With r²SCAN+U, we obtain for Cs3Fe3(BO3)4 (P-43m) a cell volume of 445.3 Å³, a number of formula units Z of 1 and a volume per atom of 20.24 Å³.
With GGA-PBEsol, we obtain for Zr8H9 (F-43m) a volume of the unit cell (Z = 4) of 839.1 Å³.